Calculated properties

Hafnium at the lanthanum position (HfLa) (19-fold site) in monoclinic La2Ti2SiO9 (space group No. 12) (1 in 4) was studied in PBEsol (remark: doubtful), where its substitution energy equals 1.71 eV.
Scandium at the titanium position (ScTi) in cubic TiAuAl (space group No. 216) (1 in 8) was studied in PET-OMat-S+D3(BJ) (machine-learned potential), where its substitution energy equals -0.57 eV.
Ga substituting for Cd in H2CdO2 (space group Cm) (1 in 6) was studied in r2SCAN, where its substitution energy equals -0.08 eV.
Hg substituting for Ga (site 1 of 3) in In4Ga3AlSb8 (space group Pm) (1 in 6) was studied in HSE06 (remark: doubtful: it includes the strain energy of another functional's geometry), where its substitution energy equals 0.89 eV.
Within LDA, Cs substituting for K in KReO4 (space group C2/c) (1 in 4) (remark: doubtful: it includes the strain energy of another functional's geometry) is found to have a substitution energy of 0.26 eV.
Within PET-OMat-S (machine-learned potential), Ir substituting for Co in Nb3Co (space group Pm-3n) (1 in 8) is found to have a substitution energy of -1.61 eV.
Zinc at the aluminum position (ZnAl) in tetragonal AuCu2AlS4 (space group No. 121) (1 in 4) was studied in r2SCAN, where its substitution energy equals 1.65 eV.
Within r2SCAN, lead at the palladium position (PbPd) in monoclinic PdTe5 (space group No. 10) (1 in 4) is found to have a substitution energy of 0.86 eV.
Cadmium at the indium position (CdIn) (11-fold site) in trigonal Cu2In3 (space group No. 164) (1 in 18) was studied in r2SCAN, where its substitution energy equals -0.17 eV.
Within BLYP, gallium at the zinc position (GaZn) (site 2 of 3) in orthorhombic Sr2Zn4InAl3 (space group No. 21) (1 in 12) (remark: doubtful: it includes the strain energy of another functional's geometry) is found to have a substitution energy of -0.14 eV.
Within optB88-vdW, arsenic at the nitrogen position (AsN) (3-fold site) in h-W2N3 (1 in 24) (remark: doubtful: it includes the strain energy of another functional's geometry) is found to have a substitution energy of 0.30 eV.
Within PET-MAD-S 1.6 (machine-learned potential), bismuth at the polonium position (BiPo) (6-fold site) in tetragonal RaPo3 (space group No. 127) (1 in 24) is found to have a substitution energy of 0.51 eV.
Within PBEsol, mercury at the aluminum position (HgAl) in orthorhombic PtPdAl (space group No. 62) (1 in 8) is found to have a substitution energy of 2.57 eV.
Within SevenNet-0 (machine-learned potential), lead at the gallium position (Pb_Ga) in hexagonal VNiGa (space group No. 187) (1 in 12) is found to have a substitution energy of 2.20 eV.
Within r²SCAN+rVV10, Hg substituting for Al (next to 1 In and 3 Se) in InGa2AlSe4 (space group P3m1) (1 in 6) (remark: doubtful: it includes the strain energy of another functional's geometry) is found to have a substitution energy of 1.47 eV.
Within r2SCAN, indium at the germanium position (InGe) (site 2 of 2) in monoclinic SnGe2SiSe8 (space group No. 3) (1 in 8) is found to have a substitution energy of 0.31 eV.